DFT results

r²SCAN+rVV10 run on P4/nmm BiOBr(001) on Pm-3m SrTiO3(100) finished: work of separation = 0.449 J/m², closest atomic contact across the interface = 2.94 angstrom, dipole potential step across the interface = -0.807 eV
r²SCAN+rVV10 run on I-42d ZnSnP2(110) on Fd-3m Si(110) finished: work of separation = 2.70 J/m², minimum atom–atom separation across the interface = 2.26 angstrom, potential energy step across the interfacial dipole layer = -0.19 eV